Cd₄SSeTe₂ (space group I4̄2m); LDA; enthalpy of formation: -0.43 eV/atom
MgCdPbSnTe₄ (space group P2/m); r2SCAN; enthalpy of formation: -0.51 eV/atom
Ni2GaGe2 (space group Pmmn); r2SCAN; enthalpy of formation: -0.18 eV/atom
intermetallic ScPdCu₂Ni₂ (space group Imm2); PBEsol; enthalpy of formation: -0.38 eV/atom
tantalum molybdenum oxide (Ta₂MoO₆) (space group P3̄1m); RPA@r2SCAN; enthalpy of formation: -2.42 eV/atom
thallium copper protactinium sulfide (Tl₃Cu₂PaS₆) (space group C2/m); r2SCAN+rVV10; enthalpy of formation: -0.73 eV/atom
intermetallic Mg₇Zn₃ (space group P6₃mc); r2SCAN; enthalpy of formation: -0.03 eV/atom
indium(I) bromide (space group Cmcm); PBE; enthalpy of formation: -0.69 eV/atom; vs lab value: formation enthalpy = -175.3 kJ/mol (298.15 K)
mercury(I) sulfate (space group P2/c); MACE-MPA-0+D3(BJ) (machine-learned potential); enthalpy of formation: -1.15 eV/atom; vs lab value: formation enthalpy = -741.99 kJ/mol, or -1.0986 eV/atom (298 K)
BaSrMg₂SeS₃ (space group Pmm2); MS1; enthalpy of formation: -1.85 eV/atom
intermetallic Ni₈Pt (space group I4/mmm); r2SCAN; enthalpy of formation: -0.03 eV/atom
strontium gallium phosphide (Sr₃Ga₂P₄) (space group C2/c); r2SCAN+rVV10; enthalpy of formation: -1.06 eV/atom